Within PET-OMat-S (machine-learned potential), Pd₄GeSi₃ (space group #6) is found to have a unit cell volume of 123.7 Å³, a number of formula units Z of 1 and a volume per atom of 15.46 Å³. Within PET-OMat-S (machine-learned potential), Al₈Cr (space group #139) is found to have a unit-cell volume (Z = 2) of 285.2 Å³. Within DFT-LDA, WNbS₂Se₂ (space group #156) is found to have a volume of the unit cell (Z = 1) of 112.5 Å³ and a volume per atom of 18.75 Å³. ZnIn (space group #59) was studied in optB86b-vdW, where its unit cell volume equals 85.02 Å³ and its number of formula units Z equals 2. Within DFT-LDA, GaAlZn₂Y (space group #22) is found to have a unit-cell volume of 340.8 Å³ and a number of formula units Z of 4. SnHgSr₂ (space group #225) was studied in r2SCAN meta-GGA, where its unit cell volume (Z = 4) equals 521.8 Å³. Cs2CdHgCl6 (space group Fm-3m) was studied in TPSS, where its unit cell volume equals 1227 Å³ and its number of formula units Z equals 4. CaTiZnGa (space group F-43m) was studied in DFT-LDA (remark: doubtful), where its conventional cell volume equals 285.0 Å³ and its number of formula units Z equals 4. Rh₂CrCd (space group #123) was studied in PET-OMat-S (machine-learned potential), where its volume of the unit cell equals 59.93 Å³ and its number of atoms in the cell equals 4. Al₆CuNi₃ (space group #156) was studied in DFT (PBEsol), where its volume of the conventional unit cell equals 137.3 Å³ and its number of formula units Z equals 1. Within MACE-MPA-0 (machine-learned potential), orthorhombic GaNdO₃ is found to have a unit cell volume (20 atoms) of 239.3 Å³. Within DFT (PBE), Al2AsSb (space group P-4m2) (remark: doubtful) is found to have a unit cell volume (8 atoms) of 214.1 Å³.